Simulation summary

B12H12Zn (C2/c, No. 15) | r2SCAN | unit-cell volume 1052 Å³ | number of formula units Z 4 | volume per atom 10.52 Å³
In2Pt4Sb2Ti3Zr (C2, No. 5) | HSE06 | unit-cell volume 481.5 Å³ | number of atoms in the cell 24 | volume per atom 20.06 Å³
Ac2Ni2O5 (P4/mmm, No. 123) | r²SCAN+U | volume of the unit cell (Z = 1) 121.3 Å³
wurtzite mercury(II) selenide | r²SCAN+D3(BJ) | unit cell volume (Z = 2) 117.2 Å³ | volume per atom 29.30 Å³
NbO4Ti (Pmma, No. 51) | MACE-MPA-0 (machine-learned potential) | cell volume (Z = 2) 222.2 Å³ | volume per atom 18.51 Å³
AsAuGe (P3m1, No. 156) | PBEsol | volume of the unit cell (Z = 1) 56.12 Å³
Au2In2Sb (P-3m1) | PET-OMAD-S (machine-learned potential) | conventional cell volume 117.0 Å³ | number of formula units Z 1
FK3S (Pm-3m, No. 221) | PBEsol+D3(BJ) | conventional cell volume (5 atoms) 117.4 Å³
BaCaH4 (P4/nmm) | HSEsol | volume of the conventional unit cell 183.6 Å³ | number of atoms in the cell 12
Co2IrTi (P4/mmm, No. 123) | rMS-RPBEl | unit-cell volume (4 atoms) 49.06 Å³ | volume per atom 12.26 Å³
Mg3Zn5O8 (Amm2) | vdW-DF2 | unit cell volume 432.3 Å³ | number of formula units Z 2 | volume per atom 13.51 Å³
CuPd (R-3m, No. 166) | r2SCAN | unit-cell volume (hexagonal axes) 80.18 Å³ | number of formula units Z 3
Au2InNi (P4/mmm, No. 123) | r2SCAN | conventional cell volume (Z = 1) 66.40 Å³
NiPd (C2/m, No. 12) | MEAM (force field) | unit cell volume 104.6 Å³ | number of atoms in the cell 8 | volume per atom 13.08 Å³
CrRh2 (C2/m) | r2SCAN | unit cell volume 81.44 Å³ | number of formula units Z 2 | volume per atom 13.57 Å³
ZrMo2O8 (zirconium(IV) molybdate) (P-31c, No. 163) | r²SCAN+rVV10 | cell volume V (66 atoms) 1010 Å³